When orthorhombic SrCaSi(100) on top of cubic ZrO2(110), lattice match 2 is calculated with r2SCAN+rVV10 with HSE06 band edges, the valence-band offset (film minus the substrate) is 3.85 eV and the conduction-band offset (film minus the substrate) is -0.304 eV.
We ran r2SCAN+rVV10 on Ir(111)/Mo-terminated Mo2B(001) and found that its interfacial distance is 2.21 Å.
We ran DFT-r2SCAN on Rb6Si2O7 [P2_1/c, no. 14] and found that its bulk elastic modulus is 42 GPa.
When the (001) face of lanthanum copper sulfide (La2CuS4) [P2_1/c, no. 14] (outermost layer S, subsurface La, from the bulk band edges) is calculated with DFT-HSE06, the valence band maximum below the vacuum level is 4.53 eV.
When SnGeVO6 [P42nm] is calculated with r2SCAN+U, the K/G is 1.90, the longitudinal elastic wave velocity (v_l) is 8.24 km s⁻¹, the shear-wave speed c_s is 4.59 km s⁻¹, the mean sound velocity v_m is 5.11 km s⁻¹, the Debye temp. is 697 K and the κ_min is 2.0 W/m·K.
We ran DFT-PBEsol on intermetallic La3Pd3Pb2 [P6_3/mcm, no. 193] and found that its formation energy per atom is -0.62 eV per atom.
When Bi14PdBr16 [P-1] is calculated with r2SCAN+rVV10, the second-order elastic constant C45 is 1.9 GPa, the second-order elastic constant C46 is -0.6 GPa and the second-order elastic constant C56 is -1.3 GPa.
We ran DD-RSH-CAM on a missing O atom (v_O) in calcium magnesium oxide (Ca2MgO3) [P-3m1, no. 164] (Wyckoff 2d, x = 1/3, y = 2/3, z = 0.85) (remark: further charges may be stable) and found that its (2+/+) thermodynamic transition level above the valence band edge is 3.55 eV, its (2+/+) thermodynamic transition level below the conduction band edge is 3.99 eV, its (+/0) thermodynamic transition level above the valence band edge is 4.97 eV and its (+/0) thermodynamic transition level below the conduction band edge is 2.57 eV.
When tantalum germanide (Ta4Ge) [Pnnm, no. 58] is calculated with DFT-r2SCAN, the formation energy per atom is -0.16 eV per atom.
When Ba2AgIn2O6 [C2/m] is calculated with DFT-PBEsol, the formation energy per atom is -1.69 eV per atom.
When TlIBr4 [C2/c, no. 15] is calculated with r2SCAN+rVV10, the nearest-neighbour I–Br distance is 2.70 Å and the nearest-neighbour Tl–Br distance is 2.77 Å.
When Al5P2AsBi2 [C2] is calculated with DFT (LDA), the harmonic mean of the directional hole effective masses is 0.249 mₑ.
When AuCuIn2Se4 [I-4] is calculated with DFT-HSE06, the theoretical E_g is 0.44 eV.
When K3Na6AsP2 [Immm] is calculated with DFT (LDA), the CBM effective mass is 0.11 mₑ.
When A15 W3Si [Pm-3n] is calculated with PBEsol with spin–orbit coupling, the resistivity temperature coefficient α at 300 K is 0.36 % per K, the resistivity ρ at T = 77 K is 2.4 μΩ-cm, the 8 nm wire resistivity at 300 K along the best of three axes is 30 μΩ-cm, the current-weighted carrier mean free path ℓ (300 K) is 6.6 nm, the Drude relaxation time at 300 K is 9.4 fs and the Wiedemann–Franz estimate of κ_e at T = 300 K is 46 W/m·K.
When cesium silver nickel fluoride (CsAgNiF5) [Imma, no. 74] is calculated with r2SCAN+U, the magnetic Curie temperature is 120 K, the magnetic transition temperature (MFA) is 202 K, the θ_CW is -217 K, the magnon bandwidth is 107 meV, the spin-wave stiffness is 405 meV Å² and the exchange stiffness constant is 1.2 pJ/m.
We ran GW (G₀W₀@r2SCAN) on Zn2MoO4(TeO3) [P21] and found that its theoretical E_g is 5.78 eV.
When calcium lanthanum iron oxide (Ca2LaFe3O8) [Pmc2_1, no. 26] is calculated with r2SCAN+U, the avg. Bader charge (Ca) is 1.59 e, the avg. Bader charge (La) is 2.15 e, the avg. Bader charge (Fe) is 1.84 e and the avg. Bader charge (O) is -1.36 e.
When intermetallic TaNb2Re3 [Pm, no. 6] is calculated with DFT-r2SCAN, the average volume per atom is 16.5 Å^3/atom.
We ran DFT-r2SCAN on Y4Ga2S [C2/m] and found that its V_zz at the Ga nucleus is 2.86 ×10²¹ V/m², its EFG asymmetry (Ga) is 0.90, its Ga quadrupolar coupling constant C_Q (absolute value) is 11.8 MHz, its highest Ga NQR frequency is 6.67 MHz, its V_zz at the S nucleus is -1.26 ×10²¹ V/m² and its EFG asymmetry (S) is 0.92.
When intermetallic Zr3Pd3Al2 [P6_3/mcm, no. 193] is calculated with DFT-r2SCAN, the plasma energy is 2.77 eV, the RMS Fermi velocity is 2.70 ×10⁵ m/s, the ρ_0 × λ is 18.8 ×10⁻¹⁶ Ω m², the plasma frequency along the direction where it is lowest is 2.25 eV, the ħω_p (max) is 3.60 eV and the figure of merit ρλ along the optimal transport axis is 12.8 ×10⁻¹⁶ Ω m².
We ran r2SCAN+rVV10 on a freestanding sheet of PbB2O3F2 [P31m, no. 157] (1 ML) (remark: doubtful) and found that its valence band maximum below the vacuum level is 11.30 eV.
We ran DFT-r2SCAN on Fe2Al13 [P-1] and found that its product of resistivity and electron mean free path along the least favourable axis is 26.7 ×10⁻¹⁶ Ω m².
We ran WC on FeCuBr2I2 [P1, no. 1] and found that its net spin moment is 0.00 Bohr magnetons per atom.